{"formula": "Zr3Al3C5", "sg": "R3m", "xc": "r2SCAN", "unit-cell volume (hexagonal axes, Z = 3) [Å³]": 407.9}
{"formula": "Be(H2PO2)2", "sg": "P41212", "xc": "r²SCAN+rVV10", "unit-cell volume (44 atoms) [Å³]": 475.2}
{"formula": "Ba2HfS4", "sg": "I4/mmm", "xc": "r²SCAN+rVV10", "unit-cell volume [Å³]": 381.5, "number of atoms in the cell": 14, "volume per atom [Å³]": 27.25}
{"formula": "karrooite (MgTi2O5)", "sg": "Cmcm", "xc": "PBE", "unit-cell volume (Z = 4) [Å³]": 373.0, "volume per atom [Å³]": 11.66}
{"formula": "HfTiGe2O8", "sg": "Cm", "xc": "PBEsol", "unit-cell volume [Å³]": 278.8, "number of formula units Z": 2}
{"formula": "CoNiSi4", "sg": "P4/mmm", "xc": "r2SCAN", "unit-cell volume (6 atoms) [Å³]": 75.84, "volume per atom [Å³]": 12.64}
{"formula": "HfZrNbN3", "sg": "I4mm", "xc": "r2SCAN", "unit-cell volume (12 atoms) [Å³]": 137.8}
{"formula": "KBaSb", "sg": "F-43m", "xc": "PBEsol", "unit-cell volume (12 atoms) [Å³]": 538.1}
{"formula": "CaMn2SnO6", "sg": "Amm2", "xc": "PBE+U", "unit-cell volume (20 atoms) [Å³]": 232.0}
{"formula": "La17GdCu6O36", "sg": "Cm", "xc": "r²SCAN+U", "unit-cell volume (120 atoms) [Å³]": 1774}
{"formula": "TiO2-II", "sg": "Pbcn", "xc": "MACE-MPA-0+D3(BJ) (machine-learned potential)", "unit-cell volume [Å³]": 124.3, "number of atoms in the cell": 12}
{"formula": "EuTiO3", "sg": "Pm-3m", "xc": "r2SCAN", "unit-cell volume (Z = 1) [Å³]": 59.30}
{"formula": "cubic sodium tungsten bronze (NaWO3)", "xc": "SevenNet-l3i5 (machine-learned potential)", "unit-cell volume [Å³]": 62.74, "number of formula units Z": 1}
{"formula": "CaHF", "sg": "F-43m", "xc": "PBE+rVV10L", "unit-cell volume [Å³]": 162.0, "number of formula units Z": 4, "volume per atom [Å³]": 13.50}
{"formula": "MgLaNS", "sg": "Pmc21", "xc": "r2SCAN", "unit-cell volume (Z = 2) [Å³]": 158.8}
{"formula": "LaNiPtGa2", "sg": "P4/nmm", "xc": "r2SCAN", "unit-cell volume [Å³]": 181.4, "number of atoms in the cell": 10}